Task: estimate the DFT (r2SCAN) result for ScZr2Sn (P4/mmm).
Answer: V_zz at the Sc nucleus -3.26 ×10²¹ V/m², asymmetry parameter of the electric field gradient at Sc 0.00, abs(C_Q) for Sc 17.3 MHz, highest NQR transition frequency for Sc 3.71 MHz, V_zz at the Zr nucleus -4.62 ×10²¹ V/m² and asymmetry parameter of the electric field gradient at Zr 0.50

Q: What does DFT (r2SCAN) give for Ba3V2O3S4 (P63)?
A: The V_zz at the Ba nucleus is 11.1 ×10²¹ V/m², the asymmetry parameter of the electric field gradient at Ba is 0.63, the abs(C_Q) for Ba is 63.2 MHz, the highest NQR transition frequency for Ba is 33.6 MHz, the V_zz at the O nucleus is -1.51 ×10²¹ V/m² and the asymmetry parameter of the electric field gradient at O is 0.64.

Q: What does r²SCAN+U give for Na2Mn2CrO6 (C2)?
A: The V_zz at the Cr nucleus is -1.21 ×10²¹ V/m², the asymmetry parameter of the electric field gradient at Cr is 0.99, the abs(C_Q) for Cr is 4.37 MHz and the highest NQR transition frequency for Cr is 2.51 MHz.

Q: What does DFT (r2SCAN) give for VCr2Pd9 (P4/mmm)?
A: The V_zz at the V nucleus is -2.03 ×10²¹ V/m², the asymmetry parameter of the electric field gradient at V is 0.00, the abs(C_Q) for V is 2.56 MHz, the highest NQR transition frequency for V is 0.548 MHz, the V_zz at the Cr nucleus is -0.30 ×10²¹ V/m² and the asymmetry parameter of the electric field gradient at Cr is 0.00.

Task: estimate the r²SCAN+rVV10 result for TaAsPCl13 (Cmc21).
Answer: V_zz at the Ta nucleus -2.05 ×10²¹ V/m², asymmetry parameter of the electric field gradient at Ta 0.28, abs(C_Q) for Ta 157 MHz, highest NQR transition frequency for Ta 33.4 MHz, V_zz at the As nucleus -17.5 ×10²¹ V/m² and asymmetry parameter of the electric field gradient at As 0.14

Task: estimate the r²SCAN+rVV10 result for C26H36N2O6P2 (P-1).
Answer: V_zz at the P nucleus -4.91 ×10²¹ V/m², asymmetry parameter of the electric field gradient at P 0.83, V_zz at the N nucleus -11.0 ×10²¹ V/m², asymmetry parameter of the electric field gradient at N 0.10, abs(C_Q) for N 5.42 MHz and highest NQR transition frequency for N 4.21 MHz

Task: estimate the DFT (r2SCAN) result for GaRhMoO6 (P42nm).
Answer: V_zz at the Ga nucleus 1.10 ×10²¹ V/m², asymmetry parameter of the electric field gradient at Ga 0.10, abs(C_Q) for Ga 4.54 MHz, highest NQR transition frequency for Ga 2.27 MHz, V_zz at the Rh nucleus 2.39 ×10²¹ V/m² and asymmetry parameter of the electric field gradient at Rh 0.10

Q: What does r²SCAN+U give for Ba3TiTa2O9 (P-1)?
A: The V_zz at the Ti nucleus is 4.22 ×10²¹ V/m², the asymmetry parameter of the electric field gradient at Ti is 0.96, the abs(C_Q) for Ti is 25.2 MHz, the highest NQR transition frequency for Ti is 4.87 MHz, the V_zz at the Ta nucleus is 2.21 ×10²¹ V/m² and the asymmetry parameter of the electric field gradient at Ta is 0.75.

Q: What does DFT (r2SCAN) give for Y2MnAl3 (R-3m)?
A: The V_zz at the Y nucleus is 3.76 ×10²¹ V/m², the asymmetry parameter of the electric field gradient at Y is 0.00, the V_zz at the Mn nucleus is -0.60 ×10²¹ V/m², the asymmetry parameter of the electric field gradient at Mn is 0.00, the abs(C_Q) for Mn is 4.83 MHz and the highest NQR transition frequency for Mn is 1.45 MHz.

Task: estimate the DFT (r2SCAN) result for Ca2Co5Ge4 (Fmmm).
Answer: V_zz at the Ca nucleus 1.63 ×10²¹ V/m², asymmetry parameter of the electric field gradient at Ca 0.49, abs(C_Q) for Ca 1.61 MHz, highest NQR transition frequency for Ca 0.337 MHz, V_zz at the Ge nucleus -10.7 ×10²¹ V/m² and asymmetry parameter of the electric field gradient at Ge 0.99

Task: estimate the DFT (r2SCAN) result for Ba2Pt3O8 (C2/m).
Answer: V_zz at the Ba nucleus -21.8 ×10²¹ V/m², asymmetry parameter of the electric field gradient at Ba 0.23, abs(C_Q) for Ba 124 MHz and highest NQR transition frequency for Ba 62.6 MHz

Q: What does r²SCAN+rVV10 give for Tl2CdGeBr6 (R3)?
A: The V_zz at the Cd nucleus is 1.23 ×10²¹ V/m², the asymmetry parameter of the electric field gradient at Cd is 0.00, the V_zz at the Ge nucleus is 0.51 ×10²¹ V/m², the asymmetry parameter of the electric field gradient at Ge is 0.00, the abs(C_Q) for Ge is 2.41 MHz and the highest NQR transition frequency for Ge is 0.401 MHz.

Q: What does DFT (r2SCAN) give for Y8MnIn3 (P63mc)?
A: The V_zz at the Mn nucleus is 2.69 ×10²¹ V/m², the asymmetry parameter of the electric field gradient at Mn is 0.00, the abs(C_Q) for Mn is 21.4 MHz, the highest NQR transition frequency for Mn is 6.43 MHz, the V_zz at the In nucleus is 3.94 ×10²¹ V/m² and the asymmetry parameter of the electric field gradient at In is 0.33.

Task: estimate the DFT (r2SCAN) result for CoPt2Al4 (R-3m).
Answer: V_zz at the Co nucleus 1.37 ×10²¹ V/m², abs(C_Q) for Co 13.9 MHz and highest NQR transition frequency for Co 2.98 MHz

Q: What does DFT (r2SCAN) give for CaHf2WO8 (Cmmm)?
A: The V_zz at the Ca nucleus is 4.69 ×10²¹ V/m², the asymmetry parameter of the electric field gradient at Ca is 0.88, the abs(C_Q) for Ca is 4.63 MHz, the highest NQR transition frequency for Ca is 0.908 MHz, the V_zz at the Hf nucleus is 18.5 ×10²¹ V/m² and the asymmetry parameter of the electric field gradient at Hf is 0.49.

Task: estimate the DFT (r2SCAN) result for HfTiFe2Rh2Al2 (P-4m2).
Answer: V_zz at the Hf nucleus 0.141 ×10²¹ V/m², asymmetry parameter of the electric field gradient at Hf 0.00, abs(C_Q) for Hf 11.5 MHz, highest NQR transition frequency for Hf 2.46 MHz, V_zz at the Ti nucleus 0.007 ×10²¹ V/m² and asymmetry parameter of the electric field gradient at Ti 0.00

Q: What does r²SCAN+rVV10 give for Rb2ErInBr6 (P21/c)?
A: The V_zz at the Rb nucleus is -1.72 ×10²¹ V/m², the asymmetry parameter of the electric field gradient at Rb is 0.56, the abs(C_Q) for Rb is 5.54 MHz, the highest NQR transition frequency for Rb is 2.91 MHz, the V_zz at the In nucleus is 1.67 ×10²¹ V/m² and the asymmetry parameter of the electric field gradient at In is 0.57.

Q: What does r²SCAN+rVV10 give for Tl3Se2F (C2/c)?
A: The V_zz at the Se nucleus is -21.7 ×10²¹ V/m², the asymmetry parameter of the electric field gradient at Se is 0.51, the V_zz at the F nucleus is 2.32 ×10²¹ V/m² and the asymmetry parameter of the electric field gradient at F is 0.17.

Q: What does DFT (r2SCAN) give for LaAlGe (P-6m2)?
A: The V_zz at the La nucleus is 5.22 ×10²¹ V/m², the asymmetry parameter of the electric field gradient at La is 0.00, the abs(C_Q) for La is 26.0 MHz, the highest NQR transition frequency for La is 5.57 MHz, the V_zz at the Al nucleus is -0.89 ×10²¹ V/m² and the asymmetry parameter of the electric field gradient at Al is 0.00.

Task: estimate the DFT (r2SCAN) result for TaRuPt2 (I4/mmm).
Answer: V_zz at the Ta nucleus -4.37 ×10²¹ V/m², asymmetry parameter of the electric field gradient at Ta 0.00, abs(C_Q) for Ta 335 MHz, highest NQR transition frequency for Ta 71.8 MHz, V_zz at the Ru nucleus -9.16 ×10²¹ V/m² and asymmetry parameter of the electric field gradient at Ru 0.00

Q: What does DFT (r2SCAN) give for Y2RhZn (Amm2)?
A: The V_zz at the Rh nucleus is 4.86 ×10²¹ V/m², the asymmetry parameter of the electric field gradient at Rh is 0.80, the V_zz at the Zn nucleus is 4.46 ×10²¹ V/m², the asymmetry parameter of the electric field gradient at Zn is 0.75, the abs(C_Q) for Zn is 13.2 MHz and the highest NQR transition frequency for Zn is 3.62 MHz.

Task: estimate the r²SCAN+U result for ZnMo2O4 (P-1).
Answer: V_zz at the Zn nucleus 15.1 ×10²¹ V/m², asymmetry parameter of the electric field gradient at Zn 0.39, abs(C_Q) for Zn 44.5 MHz and highest NQR transition frequency for Zn 13.0 MHz

Q: What does DFT (r2SCAN) give for AgAu4ZnAl2 (R-3m)?
A: The V_zz at the Al nucleus is 0.41 ×10²¹ V/m², the asymmetry parameter of the electric field gradient at Al is 0.00, the abs(C_Q) for Al is 1.45 MHz and the highest NQR transition frequency for Al is 0.435 MHz.

Task: estimate the DFT (r2SCAN) result for Tl2GaCrO6 (C2/m).
Answer: V_zz at the Cr nucleus 1.87 ×10²¹ V/m², asymmetry parameter of the electric field gradient at Cr 0.29, abs(C_Q) for Cr 6.77 MHz and highest NQR transition frequency for Cr 3.43 MHz

Task: estimate the r²SCAN+rVV10 result for K3TlAs2 (Ibam).
Answer: V_zz at the Tl nucleus 1.65 ×10²¹ V/m², asymmetry parameter of the electric field gradient at Tl 0.88, V_zz at the As nucleus -21.2 ×10²¹ V/m², asymmetry parameter of the electric field gradient at As 0.11, abs(C_Q) for As 160 MHz and highest NQR transition frequency for As 80.0 MHz

Q: What does DFT (r2SCAN) give for SrScGa2 (P4/mmm)?
A: The V_zz at the Sr nucleus is -4.66 ×10²¹ V/m², the asymmetry parameter of the electric field gradient at Sr is 0.00, the abs(C_Q) for Sr is 34.4 MHz, the highest NQR transition frequency for Sr is 5.73 MHz, the V_zz at the Sc nucleus is 3.49 ×10²¹ V/m² and the asymmetry parameter of the electric field gradient at Sc is 0.00.

Q: What does DFT (r2SCAN) give for LaSb2O6 (P-31m)?
A: The V_zz at the La nucleus is -5.04 ×10²¹ V/m², the asymmetry parameter of the electric field gradient at La is 0.00, the abs(C_Q) for La is 25.1 MHz, the highest NQR transition frequency for La is 5.38 MHz, the V_zz at the Sb nucleus is 4.56 ×10²¹ V/m² and the asymmetry parameter of the electric field gradient at Sb is 0.00.

Q: What does r²SCAN+rVV10 give for Tl2CdI2Cl2 (I4/mmm)?
A: The V_zz at the Tl nucleus is -0.83 ×10²¹ V/m², the asymmetry parameter of the electric field gradient at Tl is 0.00, the V_zz at the Cd nucleus is 0.20 ×10²¹ V/m², the asymmetry parameter of the electric field gradient at Cd is 0.00, the V_zz at the I nucleus is 19.6 ×10²¹ V/m² and the asymmetry parameter of the electric field gradient at I is 0.00.

Task: estimate the DFT (r2SCAN) result for MgMn4S8 (R-3m).
Answer: V_zz at the Mg nucleus 0.03 ×10²¹ V/m²

Q: What does DFT (r2SCAN) give for NiRhCu6 (P4/mmm)?
A: The V_zz at the Ni nucleus is 0.75 ×10²¹ V/m², the asymmetry parameter of the electric field gradient at Ni is 0.00, the abs(C_Q) for Ni is 2.96 MHz, the highest NQR transition frequency for Ni is 1.48 MHz, the V_zz at the Rh nucleus is -2.13 ×10²¹ V/m² and the asymmetry parameter of the electric field gradient at Rh is 0.00.

Task: estimate the DFT (r2SCAN) result for CeFe9Si4 (I4/mcm).
Answer: V_zz at the Si nucleus -2.04 ×10²¹ V/m² and asymmetry parameter of the electric field gradient at Si 0.56

Q: What does DFT (r2SCAN) give for AgInGeS3 (Cmcm)?
A: The V_zz at the Ge nucleus is 9.88 ×10²¹ V/m², the asymmetry parameter of the electric field gradient at Ge is 0.87, the abs(C_Q) for Ge is 46.8 MHz and the highest NQR transition frequency for Ge is 7.30 MHz.